First-principles data

With PBEsol, we obtain for Pb2HfNbO6 [R3m] a volume of the conventional unit cell (hexagonal axes) of 410.3 Å³ and a number of atoms in the cell of 30.

With r2SCAN, we obtain for Ti3ZnAl3Si2 [P-62m] a unit cell volume of 134.6 Å³, a number of atoms in the cell of 9 and a volume per atom of 14.96 Å³.

With r2SCAN, we obtain for LiInGeSe4 [I-4] a unit cell volume of 367.5 Å³ and a number of formula units Z of 2.

Calculations on monoclinic Ge3 Si3 Sn2 [No. 6] with PET-OMAD-S (machine-learned potential) yield a unit cell volume of 195.0 Å³ and a number of formula units Z of 1.

Calculations on tetragonal Mn1 Se4 Sn1 Tl2 [No. 121] with r²SCAN+rVV10 yield a cell volume of 435.5 Å³ and a number of formula units Z of 2.

Calculations on trigonal In1 Ni2 Pd1 Sb1 [No. 156] with HSE06 yield a volume of the unit cell of 81.41 Å³, a number of atoms in the cell of 5 and a volume per atom of 16.28 Å³.

With HSE06, we obtain for monoclinic Ga3 In2 P3 S3 [No. 8] a volume of the unit cell of 504.9 Å³, a number of formula units Z of 2 and a volume per atom of 22.95 Å³.

Calculations on monoclinic Mg2 Rh1 [No. 15] with mBEEF yield a unit cell volume of 194.9 Å³, a number of formula units Z of 4 and a volume per atom of 16.24 Å³.